## gallium titanium iodide Ga2TiI8 (C2/m)
r2SCAN+U+rVV10 results
ΔE_hull: 0.0 meV atom⁻¹
ρ: 4.64 g/cm3
formation energy per atom including spin-orbit coupling: -0.662 eV atom⁻¹